Simulation summary

AgCuAl2O4 [P-6m2] | PBEsol | Hill-averaged shear modulus G_H 70.60 GPa | aggregate Young's modulus Y (VRH) 187.0 GPa | elastic constant C11 302.9 GPa | elastic constant C12 82.78 GPa | elastic constant C13 83.99 GPa
CaFe2Si2 [I4/mmm], +2% uniaxial strain along [100], other dimensions held | PBEsol | wavenumber of the lowest-lying optical phonon at the Brillouin zone centre (negative if imaginary) 190.6 1/cm
tetragonal CdSnP2 (100) on chalcopyrite MgGeAs2 (001), fit 3 | r2SCAN+rVV10 with HSE06 band edges (remark: not checked against measurements) | VBO (CdSnP2 − MgGeAs2) -0.14 eV | CBO (CdSnP2 − MgGeAs2) -0.46 eV
Pb2TmSbO6 [C2/c] | r²SCAN | [10−1]-direction electron mass 0.28 m_e | m_e* along b 0.55 m_e | [101]-direction electron mass 0.60 m_e
Ba2YbSbO6 [Fm-3m], at 600 K | r²SCAN | median free path ℓ of the phonons that carry heat 8.6 nm | median group velocity of heat-carrying phonons 2.9 km s⁻¹ | median phonon lifetime (heat-carrying modes) 3.6 ps
Pt2SSe2Te [P3m1] | optB88-vdW | wavenumber of the lowest-lying optical phonon at the Brillouin zone centre (negative if imaginary) 31.13 1/cm
HgBr2 [P-3m1] | r2SCAN+rVV10 | ∂E_g/∂p -29.8 meV/GPa | computed dE_g/d ln V 0.58 eV | computed rate of change of the minimum vertical gap with the natural logarithm of volume -0.91 eV | bulk modulus −V(∂P/∂V) 19.5 GPa
Ag4Te3S8 [R-3m] | r²SCAN | reflectance (λ = 450 nm) 48 % | reflectance (λ = 550 nm) 43 % | reflectance (λ = 633 nm) 42 % | reflectance (λ = 650 nm) 42 %
PtO2N2 [R-3m] | r2SCAN+rVV10 (remark: without LO-TO splitting) | ω_max(Γ) 2411 1/cm
Nb2CSTe [P3m1], As(Te), 1 in 7 | r²SCAN | computed E_LUMO − E_HOMO 0.000 eV
Nd2Co(SO4)2(TeO3)2 [P-1] | r2SCAN+U | atomic volume 14.5 Å³/atom
FeMo2S4 [C2/c] | r2SCAN shifted to the HSE06 gap | n(0) 4.01 | ion-clamped dielectric constant 16.1 | refractive index at 589 nm 4.29 | birefringence Δn at long wavelengths 0.636 | refractive-index anisotropy at 589 nm 1.450 | direct absorption edge (α = 1 μm⁻¹) 1.17 eV
C4Cl3CoO4Si [R3] | HSE06+BSE | photon energy of the first optically allowed exciton resonance 3.098 eV | index of refraction at 589 nm (excitons included) 1.794
LaFeNi3Cu [P-6m2] | r²SCAN | real part of the dielectric function at 633 nm -8.4 | imaginary part of the dielectric function at 633 nm 25
Nb2IrGa3 [P6_3/mmc] | r²SCAN | K_0 194 GPa
Tl2ScP2S7 [C2] | r2SCAN+rVV10 | computed direct band gap 2.15 eV | computed SOC-corrected band gap 2.11 eV